DFT results

| Crystal | Space group | Case | Theory | Remark | Result |
|---|---|---|---|---|---|
| Zr$_4$O | Pm$\bar{3}$m | - | PBEsol | - | density of states within about 0.2 eV of the Fermi level 0.752 states/eV per atom; Drude plasma energy (mean over directions) 4.844 eV; resistivity times mean free path, ρλ (mean over directions) 10.62 10⁻¹⁶ Ω m² |
| Ga$_6$RhSr$_2$ | P$\bar{3}$m1 | (10$\bar{1}$0) surface plane, slab thickness = 5.2 Å | PBEsol | - | density of states within about 0.2 eV of the Fermi level 0.432 states/eV per atom |
| TiRuRhAl | F-43m | +2.4% biaxial strain in the (110) plane, other dimensions held | LDA | - | density of states within about 0.2 eV of the Fermi level 0.080 states/eV per atom; energy relative to the unstrained cell 25.37 meV/atom; mean in-plane stress, positive in tension 11.95 GPa |
| WIrCo2 | Cmcm | +1.6% biaxial strain in the (010) plane | PBEsol+SOC | - | density of states within about 0.2 eV of the Fermi level 0.816 states/eV per atom; largest spin moment on one atom 0.334 μB; largest orbital moment on one atom, in size 0.014 μB |
| ScBN2 | C2/m | - | LDA | - | density of states within about 0.2 eV of the Fermi level 0.120 states/eV per atom |
| ordered Hf$_{0.5}$Ti$_{0.5}$Sn | P4/mmm | - | r2SCAN-L | - | density of states within about 0.2 eV of the Fermi level 0.539 states/eV per atom; mean Fermi velocity 4.422 10⁵ m/s |
| W$_5$Ti$_3$ | Cmmm | - | HISS | - | density of states within about 0.2 eV of the Fermi level 0.949 states/eV per atom |
| Ni$_3$PdSi$_2$ | P$\bar{6}$m2 | - | PBEsol | - | density of states within about 0.2 eV of the Fermi level 0.570 states/eV per atom |
| CuRhZrSi$_2$ | I$\bar{4}$m2 | (100) surface plane, slab thickness = 7.5 Å | LDA | - | density of states within about 0.2 eV of the Fermi level 0.735 states/eV per atom |
| Ga$_4$NP$_2$Bi | Pmm2 | - | r2SCAN+D3(BJ)+SOC | - | density of states within about 0.2 eV of the Fermi level 0.226 states/eV per atom |
| Ni2Ag2In5Bi | P3m1 | - | HSE12s+SOC | - | density of states within about 0.2 eV of the Fermi level 0.361 states/eV per atom |
| GaZrSc$_2$C | P4/mmm | fixed Sc$_2$TiGaC cell | HISS | - | density of states within about 0.2 eV of the Fermi level 0.273 states/eV per atom |
| CdGeN$_2$ | I$\bar{4}$m2 | - | LDA | - | density of states within about 0.2 eV of the Fermi level 0.101 states/eV per atom |
| UCu2 | Cmcm | - | HSE06 | - | density of states within about 0.2 eV of the Fermi level 0.574 states/eV per atom; spin polarisation near the Fermi level 18.25 %; largest spin moment on one atom 2.670 μB |
| SrRh2Bi2 | P21/m | - | MS0 | - | density of states within about 0.2 eV of the Fermi level 0.597 states/eV per atom |
| Zr2MoAu | P4/mmm | - | HISS | - | density of states within about 0.2 eV of the Fermi level 0.581 states/eV per atom; mean Fermi velocity 4.780 10⁵ m/s |
| Ta2V4FeIr | Pm | +1% uniaxial strain along [010] | HSE06 | - | density of states within about 0.2 eV of the Fermi level 0.422 states/eV per atom |
| AlPt$_2$Mn | Cmmm | under biaxial strain of +2% in the (010) plane | HSE06 | not the ground state | density of states within about 0.2 eV of the Fermi level 0.214 states/eV per atom; spin polarisation near the Fermi level 12.98 %; largest spin moment on one atom 4.329 μB |
| Cu$_3$Ta | P6$_3$/mmc | - | WC | - | density of states within about 0.2 eV of the Fermi level 0.811 states/eV per atom |
| MoSnSe$_4$ | Cm | under 2 GPa | HSE06 | - | density of states within about 0.2 eV of the Fermi level 0.271 states/eV per atom |
| BaLaPt4 | F-43m | on the lattice of CaLaPt4 | MS-B86bl | - | density of states within about 0.2 eV of the Fermi level 0.619 states/eV per atom |
| Mo$_3$HfCN$_3$ | Amm2 | - | HSE06 | - | density of states within about 0.2 eV of the Fermi level 0.334 states/eV per atom |
| TiPdNiAl | F-43m | - | PBEsol | - | density of states within about 0.2 eV of the Fermi level 0.856 states/eV per atom; mean Fermi velocity 2.928 10⁵ m/s; shear modulus (Hill average) 45.66 GPa; Young's modulus (Hill average) 126.1 GPa; elastic constant C11 203.4 GPa; elastic constant C12 162.9 GPa |
| VP$_4$ | C2/c | -2.4% equibiaxial strain in (100), other strain components zero | LDA | - | density of states within about 0.2 eV of the Fermi level 0.443 states/eV per atom; energy relative to the unstrained cell 16.94 meV/atom; mean in-plane stress, positive in tension -7.903 GPa |